Calculated properties

CoMn₂S₃ (P4̄m2); r2SCAN+rVV10; formation enthalpy -0.89 eV atom⁻¹
Sr3NpZr2N6 (C2/m); DFT-r2SCAN; N(E_F) including spin-orbit coupling 0.11 per eV per atom